According to DFT-LDA, MgLi2 (Fd-3m, cubic) has a volume of the conventional unit cell (Z = 8) of 441.9 Å³.
At the GGA-PBE level, Cd5S3Se2 (R3m, rhombohedral) shows a volume of the unit cell (hexagonal axes) of 828.4 Å³ and a number of atoms in the cell of 30.
According to r2SCAN+U, KBaUO4 (I4mm) has a volume of the unit cell of 256.5 Å³ and a number of formula units Z of 2.
At the r²SCAN level, MnNiSn (F-43m, cubic) shows a unit cell volume of 205.1 Å³ and a number of formula units Z of 4.
According to r²SCAN, CsLiCdSe2 (I-4m2, tetragonal) has a volume of the conventional unit cell (Z = 2) of 287.8 Å³ and a volume per atom of 28.78 Å³.
According to GGA-PBEsol, Cr3PdN (Pm-3m, cubic) has a unit cell volume (5 atoms) of 54.27 Å³ and a volume per atom of 10.85 Å³.
According to r²SCAN, CoNi4Si10 (I4/m, tetragonal) has a conventional cell volume (30 atoms) of 382.9 Å³.
At the r²SCAN level, Ba3SrIr2O9 (P-3m1, trigonal) shows a conventional cell volume of 220.8 Å³ and a number of formula units Z of 1.